Calculated properties

Q: What does derived from diffusion Monte Carlo on cohesion (with LDA's fixed nodes) and from the RPA on formation and cohesion (on r²SCAN's orbitals) give for NaBr [P6₃/mmc, hexagonal]?
A: The RPA underestimate of E_coh is 0.16 eV per atom.